PdCa6Sr2 in Fm-3m by DFT-r2SCAN (remark: metallic, and in good metals electrons carry most of the heat) -> bulk over shear modulus 1.89, longitudinal sound speed 3.63 km/s, transverse sound speed 2.02 km/s, mean sound speed 2.25 km/s, Debye temperature 193 K, minimum lattice thermal conductivity 0.35 W/(m K)